DFT results

We ran HSE06 with spin-orbit coupling, on the junction's k-mesh on Ag3CuBe2Si2Se8 [P-4] (donors: 10, acceptors: 10, bias: 0.3) and found that its computed bandgap of the junction crystal including SOC is 2.41 eV.